DFT results

With r²SCAN+rVV10, we obtain for tetragonal Cs2PaSeI5 [I4mm, no. 107] an energy separation ΔE to the next valence band of 0.00 eV.
Calculations on monoclinic TcBr2 (technetium bromide) [C2/m, no. 12] with r²SCAN+rVV10 yield an energy separation ΔE to the next valence band of 0.77 eV.
Calculations on rhombohedral NaNdTe2 (sodium neodymium telluride) [R-3m, no. 166] with r²SCAN+rVV10 yield an energy separation ΔE to the next valence band of 0.00 eV.
With r²SCAN+rVV10, we obtain for monoclinic C4H7CdIN2OS2 [P21/c, no. 14] an energy separation ΔE to the next valence band of 0.00 eV.
With r2SCAN, we obtain for tetragonal Ba2AgScO4 (barium silver scandium oxide) [P4/mmm, no. 123] an energy separation ΔE to the next valence band of 0.00 eV.
With r2SCAN, we obtain for trigonal BaTi(PO4)2 [P-3m1, no. 164] an energy separation ΔE to the next valence band of 0.00 eV.
Calculations on Be2I3Cl [Cm] with r²SCAN+rVV10 yield an energy separation ΔE to the next valence band of 0.20 eV.